Simulation summary

r2SCAN+rVV10 run on MnAlSi (C2/c) finished: magnetic moment per atom = 0.00 Bohr magnetons per atom
BEEF-vdW run on BaPdBi2O6 (barium palladium bismuth oxide) (R3) finished: harmonic average of the effective mass of holes over crystal directions = 1.238 m0
r2SCAN+rVV10 run on Ag3Sn5Bi2 intermetallic (Pm) finished: crystal density = 7.49 g/cm^3, energy relative to competing phases = 29 meV per atom, cohesive energy of the solid = 3.16 eV atom⁻¹, total DOS at the Fermi energy = 0.15 per eV per atom
r²SCAN run on Ba2Lu2O5 (barium lutetium oxide) (P4/mmm) finished: elastic constant C11 = 155 GPa, elastic constant C12 = 145 GPa, elastic constant C13 = 61.3 GPa, elastic constant C33 = 135 GPa, elastic constant C44 = 41.9 GPa, elastic constant C66 = 82.2 GPa
r2SCAN+U run on Ni2CuTeO6 (P1) (remark: without LO-TO splitting) finished: highest-frequency Γ mode without LO–TO splitting = 689 cm^-1
GGA-PBEsol run on La5Bi3 intermetallic (P63/mcm) finished: E_f = -0.86 eV atom⁻¹
r²SCAN run on SrAuGa intermetallic (Imm2) finished: optical dielectric constant (real part, 633 nm) = -1.2, optical dielectric constant (imaginary part, 633 nm) = 17
LDA run on Al4AsP3 (Pmm2) (remark: without LO-TO splitting) finished: highest-frequency Γ mode without LO–TO splitting = 443 cm^-1
r²SCAN run on Ta3Al3B (tantalum aluminum boride) (Fd-3m) finished: absolute value of the nuclear quadrupole coupling constant of boron = 0.398 MHz, position of the highest-frequency peak in the boron NQR spectrum = 0.199 MHz
r²SCAN run on Pd5Au4Al4 intermetallic (I4/m) finished: plasma frequency ωp = 5.27 eV, rms electron group velocity at EF = 7.75 ×10⁵ m/s, ρ0λ product = 14.9 ×10⁻¹⁶ Ω m², minimum plasma frequency = 4.96 eV, maximum plasma frequency = 5.85 eV, resistivity × MFP along the best axis = 12.8 ×10⁻¹⁶ Ω m²
HSE03 run on Ni2Ga2Sn intermetallic (P-3m1) finished: min. optical phonon freq. at Γ (imag. as negative) = 94.15 cm^-1
r2SCAN+rVV10 run on Fe2Te3Se (Pm) finished: magnetic moment per atom = 0.00 Bohr magnetons per atom